{"formula": "tetragonal SbTe3Tm2", "sg": "#115", "case": "neutral V_Te", "xc": "r2SCAN+rVV10", "remark": "4f moments left out", "change in net magnetic moment per vacancy [μB]": 0.00}
{"formula": "monoclinic potassium chloroaurate", "sg": "#14", "xc": "r2SCAN with spin–orbit coupling", "remark": "The undoped crystal's own electrons and holes change the coefficient by 10 μV/K or more up to 10¹⁸ per cm³ at 900 K, and the second set's often at heavier doping and lower temperature too. Those values hang on the gap, and on giving electrons and holes the same relaxation time. r2SCAN usually makes a gap too narrow. HSE06 gives these bands a gap of 2.59 eV; The holes are so heavy that they may hop rather than move in bands, which the calculation assumes", "undoped electrical conductivity over relaxation time along the best-conducting direction at 900 K [×10¹⁸ per Ω m s]": 0.00057, "undoped electrical conductivity over relaxation time along the second principal axis at 900 K [×10¹⁸ per Ω m s]": 0.00046, "lowest principal conductivity over scattering time at 900 K without doping [×10¹⁸ per Ω m s]": 0.00029}
{"formula": "cubic Cu3NbS4 (110) on top of cubic GaN (110)", "xc": "r2SCAN+rVV10", "minimum atom–atom distance between film and substrate [angstrom]": 1.88}
{"formula": "monoclinic CoNiPt2", "sg": "#12", "xc": "DFT-r2SCAN", "DOS within ~0.2 eV of E_F [states/eV per atom]": 0.640, "⟨v_F⟩ [10⁵ m/s]": 4.115, "electron spin polarization in an energy window around E_F [%]": -48.17, "largest single-site spin moment (m_max) [μB]": 2.105}